DFT results

Cu2AlInBr8 (C2) (1 + 1 superlattice) was studied in DFT (PBEsol), where its electron effective mass m* equals 0.43 mₑ. C9H14N2O7 (P21) was studied in r2SCAN+rVV10, where its electron effective mass m* equals 4.40 mₑ. disilver oxide (Ag2O) (Ibam) was studied in DFT (r2SCAN), where its electron effective mass m* equals 0.84 mₑ. In experiments on Ag2O (Pn-3m), the electron mass is 0.7 m_e. Within DFT (r2SCAN), SrCaCl2Br2 (P-1) is found to have an electron effective mass m* of 0.38 mₑ. Within DFT (PBEsol), CsK2TlCl4 (P2/m) (+1.5% biaxial strain in the (010) plane) is found to have an electron effective mass m* of 0.66 mₑ. Within DFT (PBEsol), SrAg2SiS4 (I222) is found to have an electron effective mass m* of 0.26 mₑ. Within DFT (r2SCAN), CuZnW2O8 (P1) is found to have an electron effective mass m* of 17.00 mₑ. Within DFT (r2SCAN), AgTa(AsO4)2 (P-3m1) is found to have an electron effective mass m* of 0.80 mₑ. Tl3Y3NpS8 (R-3m) was studied in r2SCAN+rVV10, where its electron effective mass m* equals 4.30 mₑ. LaGaSe2 (P21) was studied in DFT (r2SCAN), where its electron effective mass m* equals 0.43 mₑ. Within DFT (PBEsol), diyttrium trisulfide (Y2S3) (Ia-3) is found to have an electron effective mass m* of 0.56 mₑ. Within hybrid DFT (HSE06), PbZn3SSe3 (Pmm2) (+1.5% uniaxial deformation along [010], cell otherwise fixed) is found to have an electron effective mass m* of 0.29 mₑ. (H3O)Br·H2O (P21/c) was studied in r2SCAN+rVV10, where its electron effective mass m* equals 0.39 mₑ. Within r2SCAN+U+rVV10, PbV2Cl6 (P-31m) is found to have an electron effective mass m* of 1.30 mₑ. CsTlCoBr4 (P21/m) was studied in r2SCAN+U+rVV10, where its electron effective mass m* equals 44.00 mₑ. Within DFT (r2SCAN), Sr2AgTcO6 (P21/c) is found to have an electron effective mass m* of 1.60 mₑ. TeSe3O (P1) was studied in r2SCAN+rVV10, where its electron effective mass m* equals 1.30 mₑ. Within DFT (r2SCAN), LaCrO4Br (C2/m) is found to have an electron effective mass m* of 8.60 mₑ. Within r2SCAN+rVV10, Bi2Sn3Te6 (R-3m) is found to have an electron effective mass m* of 0.26 mₑ. RbCaNbS4 (P21/m) was studied in r2SCAN+rVV10, where its electron effective mass m* equals 1.40 mₑ. Ti4Ir3RhSb4 (P-43m) was studied in DFT (r2SCAN), where its electron effective mass m* equals 0.66 mₑ. C12H20OS4 (P-1) was studied in r2SCAN+rVV10, where its electron effective mass m* equals 3.70 mₑ. Within r2SCAN+rVV10, Cs4SrH6 (R-3c) is found to have an electron effective mass m* of 1.30 mₑ. CsRbSr2Bi2 (P4mm) was studied in PBEsol+D3, where its electron effective mass m* equals 0.15 mₑ.